{"compound": "bandylite (Cu[B(OH)4]Cl)", "method": "DFT (r2SCAN)", "centroid of the Cu-projected phonon DOS [1/cm]": 198, "centroid of the H-projected phonon DOS [1/cm]": 1685, "centroid of the B-projected phonon DOS [1/cm]": 854, "centroid of the O-projected phonon DOS [1/cm]": 529, "centroid of the Cl-projected phonon DOS [1/cm]": 133}
{"compound": "orthorhombic In2W3O12", "method": "DFT (r2SCAN)", "centroid of the In-projected phonon DOS [1/cm]": 179, "centroid of the W-projected phonon DOS [1/cm]": 206, "centroid of the O-projected phonon DOS [1/cm]": 450}
{"compound": "Ca6Sn2Ge", "space_group": "No. 189", "method": "DFT (r2SCAN)", "average phonon frequency [1/cm]": 130, "Debye temperature from the mean lattice vibrational frequency [K]": 249, "largest gap in the phonon spectrum [1/cm]": 7, "zero-point energy [meV per atom]": 24.2, "specific heat at constant volume at 298 K [J/(g K)]": 0.393}
{"compound": "Mg2SbN", "space_group": "No. 194", "method": "DFT (r2SCAN)", "centroid of the Mg-projected phonon DOS [1/cm]": 292, "centroid of the Sb-projected phonon DOS [1/cm]": 70, "centroid of the N-projected phonon DOS [1/cm]": 482}
{"compound": "SrYCuS3", "space_group": "No. 62", "method": "DFT (r2SCAN)", "centroid of the Sr-projected phonon DOS [1/cm]": 107, "centroid of the Y-projected phonon DOS [1/cm]": 151, "centroid of the Cu-projected phonon DOS [1/cm]": 120, "centroid of the S-projected phonon DOS [1/cm]": 235}
{"compound": "Ag2PdF5", "space_group": "No. 15", "method": "DFT (r2SCAN)", "centroid of the Ag-projected phonon DOS [1/cm]": 83, "centroid of the Pd-projected phonon DOS [1/cm]": 226, "centroid of the F-projected phonon DOS [1/cm]": 260}
{"compound": "NiCr3(SO4)6", "space_group": "R3", "method": "r2SCAN+U", "average phonon frequency [1/cm]": 515, "Debye temperature from the mean lattice vibrational frequency [K]": 987, "largest gap in the phonon spectrum [1/cm]": 211, "zero-point energy [meV per atom]": 95.7, "specific heat at constant volume at 298 K [J/(g K)]": 0.678}
{"compound": "NaO3", "space_group": "No. 44", "method": "DFT (r2SCAN)", "centroid of the Na-projected phonon DOS [1/cm]": 181, "centroid of the O-projected phonon DOS [1/cm]": 403}
{"compound": "Ba6O5F", "space_group": "No. 12", "method": "DFT (r2SCAN)", "average phonon frequency [1/cm]": 159, "Debye temperature from the mean lattice vibrational frequency [K]": 305, "largest gap in the phonon spectrum [1/cm]": 11, "zero-point energy [meV per atom]": 29.6, "specific heat at constant volume at 298 K [J/(g K)]": 0.306}
{"compound": "TmAgTe2", "space_group": "No. 113", "method": "r2SCAN+rVV10", "centroid of the Ag-projected phonon DOS [1/cm]": 71, "centroid of the Tm-projected phonon DOS [1/cm]": 91, "centroid of the Te-projected phonon DOS [1/cm]": 108}
{"compound": "CsBaVS4", "space_group": "No. 62", "method": "r2SCAN+rVV10", "centroid of the Cs-projected phonon DOS [1/cm]": 57, "centroid of the Ba-projected phonon DOS [1/cm]": 81, "centroid of the V-projected phonon DOS [1/cm]": 322, "centroid of the S-projected phonon DOS [1/cm]": 216}
{"compound": "Sc2C", "space_group": "No. 164", "method": "DFT (r2SCAN)", "centroid of the Sc-projected phonon DOS [1/cm]": 224, "centroid of the C-projected phonon DOS [1/cm]": 453}
{"compound": "Na2HPO4·H2O", "space_group": "No. 2", "method": "DFT (r2SCAN)", "centroid of the Na-projected phonon DOS [1/cm]": 187, "centroid of the H-projected phonon DOS [1/cm]": 1688, "centroid of the P-projected phonon DOS [1/cm]": 628, "centroid of the O-projected phonon DOS [1/cm]": 464}
{"compound": "GeSe2", "space_group": "No. 72", "method": "r2SCAN+rVV10", "centroid of the Ge-projected phonon DOS [1/cm]": 202, "centroid of the Se-projected phonon DOS [1/cm]": 137}
{"compound": "Cu3Au-type TaIr3", "method": "DFT (r2SCAN)", "centroid of the Ta-projected phonon DOS [1/cm]": 139, "centroid of the Ir-projected phonon DOS [1/cm]": 149}
{"compound": "ZrSe2S", "space_group": "No. 11", "method": "r2SCAN+rVV10", "centroid of the Zr-projected phonon DOS [1/cm]": 185, "centroid of the Se-projected phonon DOS [1/cm]": 152, "centroid of the S-projected phonon DOS [1/cm]": 247}